HSE run on ReRu3 (P6_3/mmc) finished: cell volume V (8 atoms) = 108.0 Å³
SevenNet-0 (machine-learned potential) run on MoPd3 (Pmmn) finished: cell volume V (8 atoms) = 122.4 Å³
GGA-PBEsol run on MgZn6O7 (R3m) finished: cell volume V (hexagonal axes, 42 atoms) = 494.8 Å³, volume per atom = 11.78 Å³
r²SCAN run on ScMg4Pd15 (P4/mmm) finished: cell volume V (20 atoms) = 306.2 Å³, volume per atom = 15.31 Å³
r²SCAN+rVV10 run on TaSe (P2_1/m) finished: cell volume V (Z = 34) = 1393 Å³
MACE-MPA-0 (machine-learned potential) run on anatase-type zirconia finished: cell volume V (12 atoms) = 179.9 Å³
GGA-PBEsol run on SiO2 (Cc) finished: cell volume V = 371.7 Å³, number of atoms in the cell = 24, volume per atom = 15.49 Å³
DFT-LDA run on YAuO2 (P63/mmc) finished: cell volume V = 125.8 Å³, number of atoms in the cell = 8
GGA-PBEsol run on AgInW2O8 (P2) finished: cell volume V (Z = 1) = 148.3 Å³
r²SCAN run on Cu2SnTe3 (Cmc2_1) finished: cell volume V = 689.6 Å³, number of atoms in the cell = 24
r²SCAN run on Hg3Zn4Te7 (I-4m2) finished: cell volume V = 878.8 Å³, number of formula units Z = 2
GGA-PBEsol run on ZrP12 (Fm-3m) finished: cell volume V = 974.1 Å³, number of atoms in the cell = 52
r²SCAN+rVV10 run on Rb2Au2P2Se6 (C2/m) finished: cell volume V = 664.8 Å³, number of formula units Z = 2, volume per atom = 27.70 Å³
GGA-PBEsol run on CuH3NBr (P2_1) finished: cell volume V (12 atoms) = 149.2 Å³, volume per atom = 12.43 Å³
GGA-PBEsol run on Ti3Co3GeSi2 (P-6) finished: cell volume V (9 atoms) = 115.5 Å³
GGA-PBEsol run on CoNiCuGa2 (P3m1) finished: cell volume V (5 atoms) = 64.74 Å³
r²SCAN run on orthorhombic indium molybdate finished: cell volume V (Z = 4) = 1261 Å³, volume per atom = 18.54 Å³
r²SCAN+rVV10 run on Ag2PbIrCl8 (P2/m) finished: cell volume V = 288.7 Å³, number of atoms in the cell = 12
PET-OMAD-S (machine-learned potential) run on Zr4Os (P-1) finished: cell volume V (Z = 1) = 100.4 Å³
r²SCAN run on Ba4Pd3Si5 (R3) finished: cell volume V (hexagonal axes, 36 atoms) = 906.5 Å³
r²SCAN run on LiIn3 (P6_3/mmc) finished: cell volume V (8 atoms) = 185.2 Å³
HSE run on LaPdAs (I4_1md) finished: cell volume V (Z = 4) = 271.4 Å³
optB86b-vdW run on CdSbAs (P3m1) finished: cell volume V = 75.18 Å³, number of formula units Z = 1
PET-OMat-S+D3(BJ) (machine-learned potential) run on LuAgSeTe (R3m) finished: cell volume V (hexagonal axes, 12 atoms) = 297.2 Å³
r²SCAN+D4 run on AuCl3 (P21/c) finished: cell volume V (16 atoms) = 424.2 Å³
r²SCAN run on Ni3Pd2Sb6 (P3m1) finished: cell volume V = 217.2 Å³, number of formula units Z = 1
r²SCAN run on Sc4Bi2AsSe (P2/m) finished: cell volume V (8 atoms) = 188.8 Å³
r²SCAN+U run on Ba2Cu2PtO6 (Cm) finished: cell volume V = 317.0 Å³, number of atoms in the cell = 22
r²SCAN+rVV10 run on Zn9P2Se6 (Imm2) finished: cell volume V (34 atoms) = 721.1 Å³, volume per atom = 21.21 Å³
HSE run on sillenite Bi12ZrO20 finished: cell volume V = 1087 Å³, number of formula units Z = 2
HSE run on Hf4N3 (C2/m) finished: cell volume V = 184.9 Å³, number of atoms in the cell = 14
PET-MAD-S 1.6 (machine-learned potential) run on niobium monoselenide (NbSe) (P6_3/mmc) finished: cell volume V = 70.43 Å³, number of atoms in the cell = 4